Computed values

Q: What does DFT-PBE give for tetragonal Cu2Co3Ni3 (space group P-4m2)?
A: The cell volume (8 atoms) is 89.20 Å³ and the volume per atom is 11.15 Å³.